Calculated properties

zinc blende SiGe (F-43m) by PET-OMAD-S (machine-learned potential) => unit cell volume 169.6 Å³, number of atoms in the cell 8
orthorhombic PtCuAl (Ima2) by DFT-PBE => unit cell volume 170.2 Å³, number of formula units Z 4